First-principles data

Ru2YSi2 (I4/mmm) by GGA-PBEsol -> lowest optical phonon at the zone centre (negative if imaginary) 142.3 cm⁻¹, mean linear thermal expansion coefficient at 300 K 6.632 10⁻⁶/K, mean Grüneisen parameter at 300 K 1.433, heat capacity at constant pressure at 300 K 112.20 J/(mol K), entropy at 298.15 K 132.30 J/(mol K)